Simulation summary

Formula; Space group; Functional; ε(0)
Cd2SiO4; C2/m; DFT (r2SCAN); 38.4
GdTe₂Tl; #166; r²SCAN+rVV10 and PBEsol; 22.0